Computed values

Formula; Symmetry; Functional; Result
RbTlGeSeS2; C2/m, no. 12; r²SCAN+rVV10; unit cell volume (24 atoms) 700.3 Å³
InAl2N3; P3m1, no. 156; GGA-PBEsol; "unit cell volume 72.27 Å³; number of formula units Z 1"
In2TiFCl4; P4/mmm, no. 123; r2SCAN meta-GGA; "unit cell volume 218.1 Å³; number of atoms in the cell 8"
ErPdAs; F-43m, no. 216; r2SCAN meta-GGA; "unit cell volume (12 atoms) 252.2 Å³; volume per atom 21.02 Å³"
Ta3WC2N2; Cm, no. 8; GGA-PBEsol; "unit cell volume (Z = 2) 170.5 Å³; volume per atom 10.65 Å³"
VO(BO3); R3m, no. 160; r²SCAN+U; "unit cell volume (hexagonal axes, Z = 3) 291.8 Å³; volume per atom 16.21 Å³"
ordered Ga0.75Al0.25Sb; Amm2, no. 38; DFT-LDA; "unit cell volume 446.9 Å³; number of atoms in the cell 16"
RbLiNb2S6; R32; MACE-MPA-0 (machine-learned potential); unit cell volume (hexagonal axes, 30 atoms) 658.7 Å³
MgCd3SeTe3; R3m, no. 160; SevenNet-0 (machine-learned potential); "unit cell volume (hexagonal axes) 816.6 Å³; number of atoms in the cell 24"
CaMnPdAs2; I-4m2; r2SCAN meta-GGA; "unit cell volume 192.7 Å³; number of formula units Z 2"
ordered W0.5Mo0.5N; Pmm2, no. 25; GGA-PBEsol; unit cell volume (4 atoms) 40.19 Å³
Ca3N2; R-3m, no. 166; r2SCAN meta-GGA; "unit cell volume (hexagonal axes, Z = 3) 329.2 Å³; volume per atom 21.95 Å³"
Cr4AgZnSe8; F-43m, no. 216; PET-OMat-S (machine-learned potential); "unit cell volume (Z = 4) 1207 Å³; volume per atom 21.55 Å³"
HgMgSeTe; Pmm2; GGA-PBEsol; "unit cell volume 122.4 Å³; number of formula units Z 1"
GaAl2B2Sb5; R3m, no. 160; optB88-vdW; "unit cell volume (hexagonal axes) 759.4 Å³; number of formula units Z 3"
Mg5Si; Cmcm, no. 63; r2SCAN meta-GGA; unit cell volume (72 atoms) 1586 Å³